Within r2SCAN+U, scheelite-type CaMoO4 (I41/a) is found to have a net moment per formula unit of 0.00 μB.
NaInGeSe4 (I-4) was studied in r2SCAN+rVV10, where its total magnetic moment equals 0.00 μB/formula unit.